| Compound | Space group | Theory | Result |
|---|---|---|---|
| Rb2ThF6 | Immm | r2SCAN | unit cell volume (18 atoms) 349.9 Å³ |
| calcium iron selenide (CaFe2Se4) | I4_1/amd, No. 141 | PBE | unit cell volume 617.0 Å³; number of atoms in the cell 28 |
| BaGe6 | Cmcm | r2SCAN | unit cell volume 672.5 Å³; number of atoms in the cell 28 |
| Ti2NbO2N3 | Cmcm, No. 63 | PBEsol | unit cell volume (Z = 4) 373.4 Å³ |
| intermetallic WRuAl2 | Amm2, No. 38 | PBEsol | unit cell volume 230.1 Å³; number of formula units Z 4; volume per atom 14.38 Å³ |
| α-MnAs | P63/mmc | r2SCAN | unit cell volume 69.44 Å³; number of formula units Z 2 |
| lanthanum iron zinc carbide (LaFe2Zn2C) | P4/mmm, No. 123 | r2SCAN | unit cell volume 91.24 Å³; number of formula units Z 1 |
| intermetallic Mo6Ir | R-3, No. 148 | r2SCAN | unit cell volume (hexagonal axes) 323.8 Å³; number of formula units Z 3 |